formula  space group  case  method  remark  result
MgMo₃S₄ (magnesium molybdenum sulfide)  P-1, No. 2  As-for-S substitution, 2i, frac. coords. 0.29 0.36 0.64, growth conditions minimizing the defect's E_form  r2SCAN with HSE06 band edges  further charges may be stable  defect formation energy at the valence band maximum (q = -1) 1.71 eV
intermetallic Ta₃Ru  Cmcm, No. 63  -  DFT (r2SCAN)  -  lightness in the CIE L*a*b* color space 84; redness (a*) 0.00; yellowness (b*) 3; CIELAB chroma 3
Sn2SSe  R3m  on the lattice of Ge2SSe  rVV10  -  average nearest-neighbor distance ⟨dNN⟩ 2.753 angstrom; average distance from the Sn site to its 3 nearest neighbors 2.753 angstrom
BiMnO(AsO₄)  P-1, No. 2  -  r2SCAN+U  -  density 6.25 g/cm^3; E_compound − E_competing phases -24 meV per atom